compound & symmetry & theory & Poisson's ratio (Hill average) & longitudinal speed of sound in a polycrystal [km/s] & transverse speed of sound in a polycrystal [km/s] & elastic Debye temperature [K] \\
\hline
CGaTi3 & Pm-3m & LDA & 0.249 & 7.633 & 4.413 & 610.8 \\